Nb2Pd (space group #69); r2SCAN; bulk modulus B0 193 GPa
Hf2TaC3 (space group #62); r2SCAN; bulk modulus B0 278 GPa
BaHfF6 (space group Cmme); r2SCAN; bulk modulus B0 68 GPa
CuCrP2S6 (space group P21/c); r2SCAN+rVV10; bulk modulus B0 38 GPa
Sr2CrTaO6 (space group #225); r2SCAN+U; bulk modulus B0 182 GPa
ordered W0.6875Mo0.3125 (space group #6); r2SCAN; bulk modulus B0 305 GPa
Heusler HoAu2In; r2SCAN; bulk modulus B0 106 GPa
CaZrAs2 (space group #166); r2SCAN; bulk modulus B0 77 GPa
Y5Ru4Pt (space group P4/mmm); r2SCAN; bulk modulus B0 120 GPa
CeV4O12 (space group P4/nbm); r2SCAN; bulk modulus B0 22 GPa
Ba5Pd6 (space group Cmmm); r2SCAN; bulk modulus B0 38 GPa
Nb2Zn3Al (space group #166); r2SCAN; bulk modulus B0 156 GPa